According to r2SCAN+rVV10 with HSE06 band edges, I4/mmm MoSi2(110) on F-43m BeTe(110) (remark: this method failed a lab check: a barrier's change between two metals on one substrate) has an electron injection barrier of 1.51 eV and a hole injection barrier of 0.872 eV. At the r2SCAN+rVV10 with HSE06 band edges level, Fd-3m LuRh2(110) on P-4m2 CdZnTe2(100) [zincblende (110)] (remark: this method failed a lab check: a barrier's change between two metals on one substrate) shows an electron injection barrier of 0.61 eV and a hole injection barrier of 0.92 eV. According to r2SCAN+rVV10 with HSE06 band edges, TiS3(001) with an Au(110) overlayer (remark: this method failed a lab check: a barrier's change between two metals on one substrate) has an electron injection barrier of 0.217 eV and a hole injection barrier of 0.869 eV. At the r2SCAN with HSE06 band edges level, a MgLa/SiGe(001) Schottky contact (remark: this method failed its lab check) shows an electron injection barrier of 0.20 eV and a hole injection barrier of 0.83 eV. According to r2SCAN with HSE06 band edges, a Ni/BeTe(001) Schottky contact (remark: this method failed a lab check: a barrier's change between two contacts on one III–V crystal; this method failed a lab check: a barrier's change between two nitrides or other such compounds on Si or Ge) has an electron injection barrier of 2.15 eV and a hole injection barrier of 0.259 eV. At the r2SCAN+rVV10 with HSE06 band edges level, AlN(11-20) with an Ir2Si(010) overlayer (remark: this method failed a lab check: a barrier's change between two metals on one substrate) shows an electron injection barrier of 2.93 eV and a hole injection barrier of 2.72 eV. According to r2SCAN with HSE06 band edges, Cr on GaSb(001) (remark: this method failed a lab check: a barrier's change between two contacts on one III–V crystal; this method failed a lab check: a barrier's change between two nitrides or other such compounds on Si or Ge) has an electron injection barrier of 0.50 eV and a hole injection barrier of 0.04 eV. At the r2SCAN+rVV10 with HSE06 band edges level, P63/mmc Hf(0001) on R3m KNO3(11-20) (remark: this method failed a lab check: a barrier's change between two metals on one substrate) shows an electron injection barrier of 0.562 eV and a hole injection barrier of 4.49 eV. According to r2SCAN with HSE06 band edges, a VCoSi/ZnO(10-10) Schottky contact (remark: this method failed its lab check) has an electron injection barrier of -0.17 eV and a hole injection barrier of 2.67 eV. According to r2SCAN with HSE06 band edges, a WSi2/InAs(001) Schottky contact (remark: this method failed a lab check: a barrier's change between two contacts on one III–V crystal; this method failed a lab check: a barrier's change between two nitrides or other such compounds on Si or Ge) has an electron injection barrier of -0.280 eV and a hole injection barrier of 0.529 eV. At the r2SCAN with HSE06 band edges level, an Y2In/6H-SiC(0001) Schottky contact (remark: this method failed its lab check) shows an electron injection barrier of 0.17 eV and a hole injection barrier of 2.74 eV. According to r2SCAN with HSE06 band edges, a FeGe/AlN(000-1) Schottky contact (remark: this method failed its lab check) has an electron injection barrier of 1.75 eV and a hole injection barrier of 3.86 eV.